Calculated properties

We ran r²SCAN on the (11$\bar{2}$4) surface of GdZnGa (space group No. 194) and found that its work function φ is 3.5 eV.

When Y$_{6}$C$_{2}$Te$_{3}$S (space group No. 12) is calculated with r²SCAN, the average Bader charge of Y is 1.76 e, the average Bader charge of C is -2.39 e, the average Bader charge of Te is -1.37 e and the average Bader charge of S is -1.63 e.

We ran r²SCAN on the (10$\bar{1}$1) surface of Dy$_{2}$Co$_{7}$B$_{3}$ (space group No. 191) (terminated by B (out of CoB) over 3 Co) and found that its work function φ is 4.0 eV.

When orthorhombic LiB$_{3}$O$_{5}$ (100) on top of InSe (0001) (P6$_{3}$/mmc) is calculated with r2SCAN+rVV10, the ideal work of separation is 0.172 J m⁻², the closest atomic contact across the interface is 2.75 Å and the interfacial dipole energy is -0.108 eV.